Computed values

At the HSE06 hybrid DFT level, an In(Sr) center in In₂Sr₂O₅ (C2/m) (remark: further charges may be stable) shows a (0/1+) thermodynamic transition level above the valence band edge of 3.01 eV and a (0/1+) thermodynamic transition level below the conduction band edge of 0.02 eV.

According to r2SCAN meta-GGA, the Ti(Hf)-Sn(Hf) associate in baddeleyite-type HfO₂ has a (1-/0) thermodynamic transition level above the valence band edge of 3.31 eV and a (3-/1-) thermodynamic transition level above the valence band edge of 3.92 eV.

According to HSE06 hybrid DFT, a V(H) center in C₆H₇N₃O₃ (P2₁2₁2₁) (Wyckoff site 4a, x = 0.05, y = 0.38, z = 0.37) has a (0/1+) thermodynamic transition level above the valence band edge of 1.55 eV, a (0/1+) thermodynamic transition level below the conduction band edge of 3.66 eV, a (1-/0) thermodynamic transition level above the valence band edge of 3.36 eV and a (1-/0) thermodynamic transition level below the conduction band edge of 1.85 eV.

At the r2SCAN with HSE06 band edges level, V on Hf's site in HfW2O8 (P213) shows a (1-/0) thermodynamic transition level above the valence band edge of 3.15 eV, a (1-/0) thermodynamic transition level below the conduction band edge of 2.29 eV and a (2-/1-) thermodynamic transition level above the valence band edge of 4.55 eV.

At the HSE06 hybrid DFT level, a Hᵢ center in NbScO₄ (Pnc2) shows a (0/1+) thermodynamic transition level above the valence band edge of 4.14 eV and a (0/1+) thermodynamic transition level below the conduction band edge of 0.78 eV.

According to DD-RSH-CAM, a Ba(Rb) center in LiRb₅O₂Te (P4/mmm) (Wyckoff position 4i (0, 0.5, 0.26)) has a (0/1+) thermodynamic transition level above the valence band edge of 3.50 eV and a (0/1+) thermodynamic transition level below the conduction band edge of 0.10 eV.

At the r2SCAN with HSE06 band edges level, Sb on Sn's site in ZnSnAsP (I212121) shows a (0/1+) thermodynamic transition level above the valence band edge of 1.00 eV and a (0/1+) thermodynamic transition level below the conduction band edge of 0.14 eV.

According to r2SCAN+rVV10 with HSE06 band edges, Hg on Mg's site in MgHg2S3 (Imm2) (remark: further charges may be stable) has a (0/2+) thermodynamic transition level above the valence band edge of 0.09 eV and a (0/2+) thermodynamic transition level below the conduction band edge of 1.45 eV.